* InLi2 (space group P-3m1, No. 164): r2SCAN net magnetisation 0.00 μB per formula unit
* Ag2CoSc8 (space group Cm, No. 8): r2SCAN net magnetisation 0.95 μB per formula unit
* CaGa4Ir4 (space group P4/mmm, No. 123): r2SCAN net magnetisation 0.00 μB per formula unit
* CoIrSi4Ti2Zr2 (space group C222, No. 21): PBEsol (remark: another spin order may be lower) net magnetisation 1.0 μB per formula unit
* Ba4Ga3Si (space group Pmm2, No. 25): r2SCAN net magnetisation 0.00 μB per formula unit
* 2H-MoSe2 (space group P63/mmc): r2SCAN+rVV10 net magnetisation 0.00 μB per formula unit
* GaGeY3 (space group Pnma, No. 62): r2SCAN net magnetisation 0.00 μB per formula unit
* ruthenium(VI) oxide (space group Pnma, No. 62): r2SCAN+rVV10 net magnetisation 0.00 μB per formula unit
* L12 Fe3Pt: PBEsol net magnetisation 7.86 μB per formula unit
* Mn3Fe3GaBi (space group P-6m2): SCAN (remark: another spin order may be lower) net magnetisation 15.01 μB per formula unit
* AlCo5Ta2 (space group C222, No. 21): PBEsol+SOC (remark: another spin order may be lower) net magnetisation 1.89 μB per formula unit
* Al2I8Mn (space group C2/m, No. 12): r2SCAN+U+rVV10 net magnetisation 0.00 μB per formula unit
* Al4Cu2Te7 (space group C2, No. 5): r2SCAN+rVV10 net magnetisation 0.00 μB per formula unit
* uranium difluoride dioxide (space group R-3m, No. 166): r2SCAN net magnetisation 0.00 μB per formula unit
* Au2Zr (space group I4/mmm, No. 139): HSEsol (remark: in its own antiferromagnetic order) net magnetisation 0.00 μB per formula unit
* CsCoSiO4 (space group Pna21): r2SCAN net magnetisation 0.00 μB per formula unit